DFT-LDA gives the Pt2CoFe2Mn(110) surface (space group P4mm, #99) (film 5.6 angstroms in thickness) (remark: doubtful: it includes the strain energy of another functional's geometry) a γ_surf of 3.21 J m⁻². r2SCAN meta-GGA gives the (0001) surface of VCo3 (space group R-3m) (13.9 Å film) (remark: doubtful) a γ_surf of 1.81 J m⁻². r2SCAN meta-GGA predicts that InIrLa2C (space group P4/mmm, #123) has a g(E_F) of 0.61 per eV per atom. r2SCAN meta-GGA predicts that Al7Ag2 (space group P-31m, #162) has a net spin moment of 0.00 μB per atom. r2SCAN with HSE06 band edges predicts that a native Ti interstitial in SrTiO3 (strontium titanate) (space group R-3c, #167) (remark: further charges may be stable; By its imaginary polar vibration the perfect crystal would distort at 0 K, and these numbers are for the undistorted form) has a (4+/3+) level relative to the valence band maximum of 2.67 eV. r2SCAN meta-GGA gives Zn3Ti3N (space group Fd-3m, #227) a g(E_F) of 0.60 per eV per atom. HSE06 hybrid DFT predicts that Nb on Sn's site next to a vacancy of O in rutile SnO2 (space group P42/mnm) has an E_bind ((Nb_Sn-v_O) (q = +3) formed from Nb_Sn (q = +1) + v_O (q = +2), energy released on pairing) of -0.56 eV and an E_bind ((Nb_Sn-v_O) (q = +1) formed from Nb_Sn (q = +1) + v_O (q = 0), energy released on pairing) of -0.23 eV. r2SCAN shifted to the HSE06 gap gives Ga3KRb (space group I4/mmm, #139) a n(E ⊥ c) at 589 nm of 4.61 and a refractive index at 589 nm for light polarized along c of 3.76. r2SCAN meta-GGA predicts that Cd2UO5 (space group C2/c) has a r.m.s. amplitude of vibration of oxygen parallel to the a axis at 298 K of 0.112 angstrom, a root mean square displacement (RMSD) of O along the crystallographic b axis at 298 K of 0.115 angstrom and an O c-axis RMS displacement at 298 K of 0.120 angstrom. GGA-PBEsol gives the (112) surface of ZrNbSi (space group I4/mmm) a γ_surf of 2.18 J m⁻². HISS+SOC predicts that GaInCuKTe4 (space group I-4, #82) (remark: doubtful: it relaxed to a cell whose proportions differ from the given one's by over 8%) has an average volume per atom of 34.0 Å³/atom. r2SCAN+rVV10 shifted to the HSE06 gap gives C7H12ClCuN5O6 (space group P-1, #2) a long-wavelength limit of the optical refractive index n_∞ of 1.76, an ε_∞ of 3.11, a RI at 589 nm of 1.82, a Δn (long-wavelength limit) of 0.312, a Δn(589 nm) of 0.369 and an Abbe value of 16.